Q: What does r2SCAN, harmonic, at constant volume give for K$_{2}$HI$_{2}$O$_{6}$Cl (Pca2$_{1}$, orthorhombic)?
A: The harmonic heat capacity C$_{V}$ at 298 K (r2SCAN) is 232 J/(mol K).